Calculations on Fe4Ni [I4/mmm] with PET-OMat-S (machine-learned potential) yield a unit cell volume (10 atoms) of 115.6 Å³.
Calculations on SrAgI [P-3m1] with r2SCAN+rVV10 yield a unit cell volume (6 atoms) of 214.5 Å³ and a volume per atom of 35.75 Å³.